DFT results

## InCrSbF6 (space group P1)
r²SCAN+U+rVV10 results
gap slope with pressure: -120 meV/GPa
calculated gap slope with log volume: 2.49 eV
calculated least direct gap slope with log volume: 3.82 eV
log moment slope with log volume: 0.01
hydrostatic bulk modulus: 20.8 GPa

## Sr₂GeTe₄ (space group P2₁/m)
r²SCAN+rVV10 results
gap slope with pressure: -77.8 meV/GPa
calculated gap slope with log volume: 2.23 eV
calculated least direct gap slope with log volume: 1.06 eV
hydrostatic bulk modulus: 28.7 GPa

## silver thioaluminate (AgAlS₂) (space group Pna2₁)
r2SCAN meta-GGA results
gap slope with pressure: 43.6 meV/GPa
calculated gap slope with log volume: -3.00 eV
calculated least direct gap slope with log volume: -3.00 eV
hydrostatic bulk modulus: 68.8 GPa

## cubic Ag2O (space group Pn-3m)
r2SCAN meta-GGA results
gap slope with pressure: 17.3 meV/GPa
calculated gap slope with log volume: -1.43 eV
calculated least direct gap slope with log volume: -1.43 eV
hydrostatic bulk modulus: 82.8 GPa